Nb₃V₂Tl (Cmmm) / HSE06 / cell volume: 205.3 Å³ / number of formula units Z: 2
RhCuSn3 (I4mm) / BEEF-vdW / unit cell volume: 211.2 Å³ / number of formula units Z: 2 / volume per atom: 21.12 Å³